zinc-blende InSb (F-43m) was studied in DFT (PBEsol), where its unit cell volume (8 atoms) equals 274.3 Å³.
3R-copper indium oxide was studied in DFT (PBE), where its unit cell volume (hexagonal axes) equals 171.3 Å³ and its number of formula units Z equals 3.
Within DFT-LDA, Ga1 Ta1 Zr1 (P4/nmm, No. 129) is found to have a unit cell volume (Z = 2) of 108.5 Å³.
Sc3Au4Zn2 (C2/m) was studied in DFT (r2SCAN), where its unit cell volume equals 328.3 Å³ and its number of atoms in the cell equals 18.
Within GFN1-xTB (tight binding), HfGeSi4N8 (Pm) is found to have a unit cell volume of 172.3 Å³, a number of formula units Z of 1 and a volume per atom of 12.31 Å³.
Within DFT (PBEsol), Sc4LiAg3Se8 (I-4) is found to have a unit cell volume (Z = 2) of 666.6 Å³ and a volume per atom of 20.83 Å³.
Within r2SCAN+rVV10, K4 O3 (C2/m, No. 12) is found to have a unit cell volume of 275.8 Å³ and a number of atoms in the cell of 14.
Pt2 S6 Se1 Ta2 Te1 (Cm, No. 8) was studied in DFT (PBEsol), where its unit cell volume equals 471.7 Å³ and its number of formula units Z equals 2.